PBE+D3(BJ) gives a sheet of InGaS2 (two layers, turned 180°, S over In) a calculated direct band gap of 1.479 eV.
DFT-r2SCAN predicts that a two-dimensional (2D) nanosheet of Si₂Ge₂H has a lattice parameter a of 3.907 Å and a vertical distance between the top and bottom atoms of 13.49 Å.
DFT (LDA) predicts that scheelite-type BaWO₄ has a volume of 16 Å3/atom.
DFT-HSE06 predicts that orthorhombic NaBeF₃ [P2₁2₁2₁] has a calculated smallest valence-to-conduction band separation at the same k-point of 9.69 eV.
DFT-PBE gives orthorhombic Na₂H(OH) [Pmn2₁] a density ρ of 1.46 g/cc and an E_coh of 2.81 eV/atom.
a relaxation time of 10 fs in r2SCAN with spin-orbit coupling predicts that orthorhombic CsPbSb [Imm2] (temperature: 600, doping: 20) has a maximum n-type power factor at 600 K (τ = 10 fs) of 58.2 μW/(cm K²) and a peak thermoelectric power factor (PF) for holes at 600 K with a constant relaxation time of 10 fs of 48.3 μW/(cm K²).
revPBE predicts that tetragonal TiSiC₂ [P4̄m2] has an electron band mass of 0.45 mₑ.
the Bethe-Salpeter equation (on r2SCAN's bands) gives GaSnO(BO3) [Pmn21] (gap: G0W0) a lowest singlet exciton binding energy from the Bethe–Salpeter equation of 0.719 eV, an energy separation from S1 to the first bright excitonic state of 0.000 meV, an energy difference ΔE between the first non-dark singlet state and the lowest singlet state of 0.000 meV, a total oscillator strength f_tot of the first bright exciton of 4.33 per nm³, an oscillator strength of the first bright exciton along its strongest polarization direction of 13.0 per nm³ and an E(S1) − E(T1) of 483.9 meV.
r2SCAN+U fit to orders predicts that Ni2Mn3F10 [C2/m] (transition: Curie) has a Weiss temperature θ from a fit to spin-configuration energies of -98 K, a magnon bandwidth W from a fit to the energies of magnetic configurations of 37 meV and a spin stiffness D (fit to magnetic orderings) of 54 meV Å².
r2SCAN+U+rVV10 predicts that hexagonal TlCoCl₃ [P6₃/mmc] has a net magnetization of 0.0 μ_B/atom.
DFT-HSE06 gives monoclinic KGeClF₂ [P2₁/m] a calculated band gap of 4.7 eV.
DFT-PBEsol predicts that tetragonal In₄As₃Sb [I4̄2m] has an incompressibility of 52 GPa.